{"formula": "RbBaNpO4", "sg": "I4mm", "xc": "r²SCAN", "ΔE_hull [meV atom⁻¹]": 0.0, "cohesive energy Ec [eV atom⁻¹]": 5.64, "crystal density [g/cm³]": 6.65, "formation energy with SOC [eV atom⁻¹]": -3.016}
{"formula": "A15 V₃Co", "xc": "r²SCAN", "intraband plasma frequency [eV]": 3.56, "root-mean-square Fermi velocity [×10⁵ m/s]": 3.52, "resistivity–mean free path product (ρλ) [×10⁻¹⁶ Ω m²]": 14.0}
{"formula": "YAg₃Al₂", "sg": "Cmcm", "xc": "r²SCAN", "abs. cross section per particle volume (small sphere in water, 400–700 nm) [μm²/μm³]": 18, "abs. cross section per particle volume (small sphere in water, 700–1350 nm) [μm²/μm³]": 5.3}
{"formula": "Nb₂PtBe₂", "sg": "P4/mbm", "xc": "r²SCAN", "total DOS at the Fermi energy calculated with SOC [per eV per atom]": 0.41, "spin-orbit-corrected cohesive energy E_coh [eV atom⁻¹]": 5.63}
{"formula": "C14H12ClN3OS", "sg": "P-1", "xc": "r2SCAN+rVV10", "formation energy per atom [eV atom⁻¹]": -0.11}
{"formula": "T′-La₂PdO₄", "xc": "r2SCAN, with independent particles", "k (film, λ = 193 nm)": 1.05, "real part of the film's complex refractive index at 193 nm": 2.25}
{"formula": "BaP₁₀", "sg": "Cmc2₁", "case": "Si_P, site 4a at 0 0.41 0.22", "xc": "r2SCAN with HSE06 band edges", "remark": "further charges may be stable", "ZPL (e⁻ capture at q = 0) [eV]": 1.01, "relaxation energy for electron capture in charge state 0 [eV]": 0.39, "mean phonon energy ħω for electron capture at q = 0 [meV]": 25, "lower-bound Huang-Rhys factor for capture of an electron by the defect with charge 0": 15.7, "classical nonradiative multiphonon (NMP) barrier for electron capture in charge state 0 [eV]": 0.24, "free-to-bound emission peak (radiative electron capture, initial q = 0) [eV]": 0.61}
{"formula": "RbMgAsI₆", "sg": "P312", "case": "V_I, in equilibrium with the phases into which the crystal would decompose", "xc": "r2SCAN+rVV10 with HSE06 band edges", "formation energy (charge +1, Fermi level at VBM) [eV]": -0.39, "formation energy (charge 0, Fermi level at VBM) [eV]": 1.16, "formation energy (charge -1, Fermi level at VBM) [eV]": 3.46}
{"formula": "MnNi₂P", "sg": "P4/mmm", "xc": "PBEsol+DMFT", "long-time d-shell moment in the paramagnet (maximum over sites) [μ_B]": 2.879, "maximum instantaneous local moment of a d shell [μ_B]": 3.192}
{"formula": "V₅CrGe₂", "sg": "P4̄m2", "xc": "r²SCAN", "4p orbital population per Ge atom (occupied states)": 3.2, "centroid of the occupied Ge 4p PDOS (EF = 0) [eV]": -3.69}
{"formula": "Cmc2₁ Al₄CO₄ (010)/Imma Zn₂SnO₄ (010) [spinel (110)] junction", "xc": "r2SCAN+rVV10", "W_sep [J m⁻²]": 1.89, "shortest distance across the interface [angstrom]": 1.78, "interface dipole barrier [eV]": 1.57}
{"formula": "hexagonal GeSb2Te4", "sg": "R-3m", "case": "temperature: 600, bands: hse06, doping: 20", "xc": "Boltzmann transport at a constant relaxation time (r2SCAN's bands fitted to HSE06's, with spin-orbit coupling)", "thermopower at 600 K for electron doping of 10²⁰ cm⁻³ within the constant scattering time approximation [μV K⁻¹]": -133, "conductivity effective mass at an electron concentration of 10²⁰ cm⁻³ and 600 K [mₑ]": 0.33, "complexity factor Nv*K* at an electron doping level of 10²⁰ cm⁻³ and T = 600 K": 2.2, "peak thermoelectric power factor (PF) for electrons at 600 K with a constant relaxation time of 10 fs [μW/(cm K²)]": 76.4, "doping-optimised n-type power factor along the most favourable axis at 600 K for a 10 fs scattering time [μW/(cm K²)]": 82.7, "n-type power factor anisotropy at 600 K (best-axis peak over worst-axis value at the same doping)": 1.1}